r²SCAN shifted to the HSE06 gap predicts that SrAg2SiSe2S2 (C2) has a calculated onset above band gap of 1.36 eV, an onset of direct absorption at 10 per μm of 3.37 eV, a direct absorption at 589 nm of 0.12 per μm and an efficiency of an ideal solar cell 0.5 μm thick by direct absorption of 5.8 %.
r²SCAN+rVV10 shifted to the HSE06 gap gives Ca3As2 (P-3m1) a calculated onset above band gap of 0.56 eV, an onset of direct absorption at 10 per μm of 2.56 eV, a direct absorption at 589 nm of 0.20 per μm and an efficiency of an ideal solar cell 0.5 μm thick by direct absorption of 13.3 %.
r²SCAN+U shifted to the HSE06 gap gives TlFeO3 (thallium iron oxide) (Pnma) a calculated onset above band gap of 0.78 eV, an onset of direct absorption at 10 per μm of 2.82 eV, a direct absorption at 589 nm of 0.40 per μm and an efficiency of an ideal solar cell 0.5 μm thick by direct absorption of 11.6 %.
r²SCAN+U shifted to the HSE06 gap predicts that Mg2ScMoO6 (magnesium scandium molybdenum oxide) (P1) has a calculated onset above band gap of 0.09 eV, an onset of direct absorption at 10 per μm of 3.98 eV, a direct absorption at 589 nm of 5.0 per μm and an efficiency of an ideal solar cell 0.5 μm thick by direct absorption of 14.5 %.
r²SCAN shifted to the HSE06 gap gives Cm6ReO12 (R-3) a calculated onset above band gap of 0.05 eV, an onset of direct absorption at 10 per μm of 3.05 eV, a direct absorption at 589 nm of 0.00 per μm and an efficiency of an ideal solar cell 0.5 μm thick by direct absorption of 17.5 %.
r²SCAN+rVV10 shifted to the HSE06 gap gives Rb2CeBiSe4 (rubidium cerium bismuth selenide) (P2/m) a calculated onset above band gap of 1.69 eV, an onset of direct absorption at 10 per μm of 4.53 eV, a direct absorption at 589 nm of 0.00 per μm and an efficiency of an ideal solar cell 0.5 μm thick by direct absorption of 3.5 %.
r²SCAN+rVV10 shifted to the HSE06 gap gives RbYSe4 (rubidium yttrium selenide) (P4/nbm) a calculated onset above band gap of 1.20 eV, an onset of direct absorption at 10 per μm of 2.73 eV, a direct absorption at 589 nm of 0.00 per μm and an efficiency of an ideal solar cell 0.5 μm thick by direct absorption of 5.9 %.
r²SCAN shifted to the HSE06 gap predicts that Sr3PuN4 (strontium plutonium nitride) (Fmm2) has a calculated onset above band gap of 0.38 eV, an onset of direct absorption at 10 per μm of 1.91 eV, a direct absorption at 589 nm of 17 per μm and an efficiency of an ideal solar cell 0.5 μm thick by direct absorption of 22.0 %.
r²SCAN+rVV10 shifted to the HSE06 gap predicts that RbLaHgTe3 (rubidium lanthanum mercury telluride) (Cmcm) has a calculated onset above band gap of 0.15 eV, an onset of direct absorption at 10 per μm of 2.74 eV, a direct absorption at 589 nm of 3.1 per μm and an efficiency of an ideal solar cell 0.5 μm thick by direct absorption of 23.7 %.
r²SCAN+rVV10 shifted to the HSE06 gap gives LiTlO (lithium thallium oxide) (R-3m) a calculated onset above band gap of 0.32 eV, an onset of direct absorption at 10 per μm of 2.46 eV, a direct absorption at 589 nm of 0.00 per μm and an efficiency of an ideal solar cell 0.5 μm thick by direct absorption of 11.8 %.
r²SCAN+rVV10 shifted to the HSE06 gap predicts that Sr6Bi2SbP (P2_1/c) has a calculated onset above band gap of 0.18 eV, an onset of direct absorption at 10 per μm of 1.90 eV, a direct absorption at 589 nm of 18 per μm and an efficiency of an ideal solar cell 0.5 μm thick by direct absorption of 27.4 %.
r²SCAN+rVV10 shifted to the HSE06 gap predicts that Rb2Ag2SeS (Amm2) has a calculated onset above band gap of 0.19 eV, an onset of direct absorption at 10 per μm of 3.07 eV, a direct absorption at 589 nm of 0.00 per μm and an efficiency of an ideal solar cell 0.5 μm thick by direct absorption of 6.6 %.
r²SCAN+rVV10 shifted to the HSE06 gap gives USnS4 (uranium tin sulfide) (C2/m) a calculated onset above band gap of 0.32 eV, an onset of direct absorption at 10 per μm of 1.59 eV, a direct absorption at 589 nm of 25 per μm and an efficiency of an ideal solar cell 0.5 μm thick by direct absorption of 21.3 %.
r²SCAN shifted to the HSE06 gap gives NaLa2PaN4 (sodium lanthanum protactinium nitride) (Fmm2) a calculated onset above band gap of 1.09 eV, an onset of direct absorption at 10 per μm of 3.00 eV, a direct absorption at 589 nm of 0.80 per μm and an efficiency of an ideal solar cell 0.5 μm thick by direct absorption of 12.8 %.
r²SCAN+rVV10 shifted to the HSE06 gap predicts that Cu2ZrS3 (copper zirconium sulfide) (P2_1/m) has a calculated onset above band gap of 0.07 eV, an onset of direct absorption at 10 per μm of 2.16 eV, a direct absorption at 589 nm of 6.7 per μm and an efficiency of an ideal solar cell 0.5 μm thick by direct absorption of 29.5 %.
r²SCAN shifted to the HSE06 gap with spin–orbit coupling gives GeAt2 (P-3m1) a calculated onset above band gap of 0.14 eV, an onset of direct absorption at 10 per μm of 1.72 eV, a direct absorption at 589 nm of 21 per μm and an efficiency of an ideal solar cell 0.5 μm thick by direct absorption of 29.2 %.